Computed values

Task: estimate the DFT (r2SCAN) result for CaNd2Pt2 intermetallic (R-3).
Answer: volume of the unit cell (hexagonal axes) 1168 Å³ and number of formula units Z 9

Task: estimate the DFT (r2SCAN) result for LaRhGe2 (lanthanum rhodium germanide) (Cmcm).
Answer: volume of the unit cell 331.0 Å³, number of formula units Z 4 and volume per atom 20.69 Å³

Q: What does r2SCAN+U give for InVF6 (Imma)?
A: The volume of the unit cell (32 atoms) is 621.1 Å³.

Task: estimate the rev-vdW-DF2 result for PbBi4S7 (Cm).
Answer: volume of the unit cell (24 atoms) 632.5 Å³

Task: estimate the r2SCAN+rVV10 result for Ni5RhSe12 (nickel rhodium selenide) (C2/m).
Answer: volume of the unit cell (36 atoms) 680.0 Å³

Task: estimate the DFT (r2SCAN) result for MgZn3S4 (magnesium zinc sulfide) (P-43m).
Answer: volume of the unit cell (8 atoms) 162.6 Å³

Q: What does DFT (r2SCAN) give for Cs3SnF5 (cesium tin fluoride) (Ibam)?
A: The volume of the unit cell is 1911 Å³ and the number of formula units Z is 8.

Task: estimate the EAM (force field) result for TiAuAl intermetallic (P63/mmc) (remark: doubtful: it relaxed to a cell whose proportions differ from the given one's by over 8%).
Answer: volume of the unit cell 107.2 Å³, number of atoms in the cell 6 and volume per atom 17.86 Å³

Q: What does DFT-PBE give for 2H-carborundum (P63mc)?
A: The volume of the unit cell is 42.02 Å³ and the number of formula units Z is 2.

Task: estimate the DFT (r2SCAN) result for Bi2PtAuO7 (bismuth platinum gold oxide) (Imma).
Answer: volume of the unit cell 583.0 Å³, number of formula units Z 4 and volume per atom 13.25 Å³

Task: estimate the MACE-MPA-0 (machine-learned potential) result for BaSrCuO3 (barium strontium copper oxide) (C2/c).
Answer: volume of the unit cell (24 atoms) 390.8 Å³ and volume per atom 16.28 Å³

Q: What does DFT (LDA) give for copper palladium nitride (Pm-3m)?
A: The volume of the unit cell (5 atoms) is 53.89 Å³.

Task: estimate the DFT (r2SCAN) result for NaPbCu2F7 (sodium lead copper fluoride) (Cc).
Answer: volume of the unit cell 592.7 Å³ and number of formula units Z 4

Q: What does DFT (r2SCAN) give for SnC2N4 (Pn-3m)?
A: The volume of the unit cell is 388.0 Å³ and the number of atoms in the cell is 14.

Q: What does DFT-PBE give for diamond-cubic Ge (Fd-3m)?
A: The volume of the unit cell is 191.3 Å³ and the number of atoms in the cell is 8.

Task: estimate the DFT-PBEsol result for Ca2O2Cl3 (C2/m).
Answer: volume of the unit cell (14 atoms) 303.5 Å³